Compound; Case; Method; Remark; Calculated max. energy gap near EF [eV]; Calculated energy gap between occupied and unoccupied states [eV]; Largest on-site spin moment [μB]
kaliochalcite (KH₃Cu₂S₂O₁₀); gold atom occupying a copper lattice site, 1 in every 4 substituted; HSE06; doubtful; 2.166; 2.024; 0.788